Simulation summary

When half-Heusler ZrRuSb is calculated with r²SCAN, the mean energy of a set of vacancies is 1.25 eV.